First-principles data

When Sn₂PtS₄Se₂ in C2/m, no. 12 is calculated with rVV10, the volume of the conventional unit cell is 420.2 Å³, the number of formula units Z is 2 and the volume per atom is 23.34 Å³.